## PtBa3As4 in Immm
r2SCAN+rVV10 results
absorption of a small sphere in water (400 to 700 nm): 8.3 μm²/μm³
absorption of a small sphere in water (700 to 1350 nm): 3.1 μm²/μm³

## Al9Ag4Sc11 in Cmmm
r2SCAN results
absorption of a small sphere in water (400 to 700 nm): 16 μm²/μm³
absorption of a small sphere in water (700 to 1350 nm): 4.6 μm²/μm³